Task: estimate the r2SCAN with HSE06 band edges result for a native strontium interstitial (Sr_i) in Sr2ZnN2 [I4/mmm, No. 139] (at the chemical potential limit most favorable to the defect).
Answer: formation energy (E_F = E_g/2) 3.25 eV

Task: estimate the r2SCAN+rVV10 with HSE06 band edges result for a film of Os(0001) on Si-terminated La2SiO5(010).
Answer: electron injection barrier 2.51 eV

Task: estimate the r2SCAN result for Sr2Pt [Pnnm, No. 58].
Answer: small-sphere absorption in water over the 400–700 nm range 37 μm²/μm³ and small-sphere absorption in water over the 700–1350 nm range 7.0 μm²/μm³

Q: What does PET-OMAD-S (machine-learned potential) give for Sr2RuAgN [P4/mmm, No. 123]?
A: The minimum optical phonon frequency ω_min at the Γ point (imaginary modes negative) is 41.73 cm-1.

Q: What does r2SCAN+rVV10 give for BaTe3(001) covered by Cu(100) (remark: this method failed a lab check: work of separation)?
A: The work of separation is 1.62 J/m^2.

Task: estimate the PET-OMat-S+D3(BJ) (machine-learned potential) result for Ca4MgTe5 [R-3m] (at 1.5 GPa).
Answer: volume 29.0 A^3/atom

Q: What does MVS give for Zr3S4Te2 [P3m1, No. 156]?
A: The computed energy gap is 0.00 eV.

Task: estimate the OFR2 result for Pd2ZrSn [Fm-3m, No. 225].
Answer: volume 17.6 A^3/atom

Q: What does HSE06+D3 give for HgCdTe2 [R3m, No. 160]?
A: The computed energy gap is 0.69 eV.

Task: estimate the r2SCAN result for TmPtGe2 [Immm].
Answer: ε″ (interband, 0.5 eV) 32, ε″ (interband, 0.75 eV) 25, ε″ (interband, 1 eV) 23, ε″ (interband, 1.25 eV) 16, ε″ (interband, 1.5 eV) 18 and ε″ (interband, 2 eV) 19

Task: estimate the strained cells' levels (r2SCAN, without spin-orbit coupling) result for AgInTe2 [I-42d] (temperature: 900, bands: hse06, carriers: holes, doping: 19).
Answer: deformation potential E_def of the valence band 2.8 eV

Q: What does r2SCAN give for Co3Ni2Pt4 [C2/m]?
A: The shear modulus μ is 89 GPa and the tensile modulus is 235 GPa.

Task: estimate the r2SCAN result for titanium monosulfide [P-6m2, No. 187] (evaluated at temperature T = 600 K).
Answer: Λ_median of heat-carrying phonons 27 nm, median heat-carrier speed 4.2 km s⁻¹ and median heat-carrier lifetime 6.1 ps

Task: estimate the HSE06 + spin-orbit coupling result for rock-salt lanthanum nitride.
Answer: intrinsic carrier density at 600 K 1.5e+17 per cm³ and intrinsic carrier density at 900 K 2.6e+18 per cm³

Task: estimate the r2SCAN result for Ba4AlSn3 [Pmm2, No. 25].
Answer: μ_0M 0.021 T and spin polarization P at the Fermi energy -39 %

Q: What does Boltzmann equation in r2SCAN, with P's mass set to 50.9 give for wurtzite-derived Zn2PN3 (temperature: 300, mass of: P, mass: 50.9)?
A: The orientation-averaged phonon thermal conductivity at 300 K from the Boltzmann transport equation using r²SCAN and a modified mass for one element is 30.14 W/(m K), the maximum directional κ_L at 300 K from the r2SCAN phonon Boltzmann transport equation with one element's mass modified is 33.05 W/(m K), the smallest principal component of the lattice thermal conductivity tensor at 300 K from the Boltzmann transport equation with r²SCAN and a modified mass for one element is 27.63 W/(m K), the ratio of maximum to minimum directional lattice thermal conductivity at 300 K from the Boltzmann transport equation with r2SCAN and an altered atomic mass for one element is 1.20, the isotopically pure average lattice thermal conductivity at 300 K (r2SCAN, BTE, one element's mass changed) is 31.35 W/(m K) and the mean phonon Γ/ω at 300 K (r2SCAN BTE, atomic mass of one species altered) is 1.17 %.

Task: estimate the r2SCAN+U result for Fe3V(PO4)4 [Pm, No. 6].
Answer: effective mass of electrons 6.70 m_e

Task: estimate the LDA result for IrF4 [Fdd2] (at 5 GPa) (remark: doubtful: the smearing may have much effect on the result).
Answer: maximum atom-resolved spin moment 0.681 μ_B

Q: What does r2SCAN+rVV10 give for NbGa3(112) covered by Ta(100)?
A: The work of separation is 3.53 J/m^2, the minimum interfacial distance is 2.55 Å and the contact potential difference (CPD) is -0.43 eV.

Task: estimate the r2SCAN+rVV10 result for As2Te5 [C2/m, No. 12] (remark: metallic, and in good metals electrons carry most of the heat).
Answer: bulk-to-shear modulus ratio 1.56, v_l 2.77 km s⁻¹, transverse wave speed c_T 1.63 km s⁻¹, average sound velocity 1.81 km s⁻¹, Debye temperature 171 K and theoretical minimum κ_L 0.34 W/(m K)

Q: What does HSE06 give for CsIrS2 [R3m, No. 160] (remark: without LO-TO splitting)?
A: The top zone-centre optical mode is 345 cm-1.

Task: estimate the r2SCAN result for LaCuZnP2 [P3m1, No. 156] (remark: without LO-TO splitting).
Answer: top zone-centre optical mode 330 cm-1

Q: What does r2SCAN+U give for NiTe6O13 [R-3, No. 148] (evaluated at temperature T = 600 K)?
A: The Λ_median of heat-carrying phonons is 15 nm, the median heat-carrier speed is 2.3 km s⁻¹ and the median heat-carrier lifetime is 5.8 ps.

Task: estimate the HSE06 result for a random alloy of Sr1.5Ba0.5SiO4 [Pnma, No. 62] (remark: The cell didn't keep the structure that is given, since the atoms of one kind of site moved 0.33 Å together, so its values are those of a distorted form).
Answer: computed SOC-corrected band gap 6.30 eV